Q: What does PBEsol+DMFT give for LaRuGe2 (R-3m) (on the lattice of LaNiGe2)?
A: The electronic heat capacity coefficient γ is 6.012 mJ/(mol K²).

Task: estimate the PBEsol+DMFT result for Pd4OsSc5 (P4/mmm).
Answer: electronic heat capacity coefficient γ 12.31 mJ/(mol K²)

Q: What does PBEsol+DMFT give for V2Pt3Zn (P4/mmm)?
A: The electronic heat capacity coefficient γ is 11.742 mJ/(mol K²).

Q: What does PBEsol+DMFT give for W3Nb (Immm) (at 8 GPa)?
A: The electronic heat capacity coefficient γ is 3.428 mJ/(mol K²).

Q: What does PBEsol+DMFT give for Al2Ru3Si (P2/m)?
A: The electronic heat capacity coefficient γ is 9.438 mJ/(mol K²).

Task: estimate the PBEsol+DMFT result for Co2Ir3W (C2/m).
Answer: electronic heat capacity coefficient γ 25.698 mJ/(mol K²)

Task: estimate the PBEsol+DMFT result for Cu2V2Se3S3 (Pm).
Answer: electronic heat capacity coefficient γ 15.42 mJ/(mol K²)

Q: What does PBEsol+DMFT give for AgPd (Fddd)?
A: The electronic heat capacity coefficient γ is 1.302 mJ/(mol K²).